r²SCAN+rVV10 run on Pnnm CaCl2(110) on R-3m KSmS2(10-14) finished: work of separation = 0.58 J/m², shortest distance across = 2.85 Å, interface dipole = 1.56 eV
r²SCAN+rVV10 run on C6H8O4 (P1, triclinic) finished: mean electron effective mass = 2.80 electron masses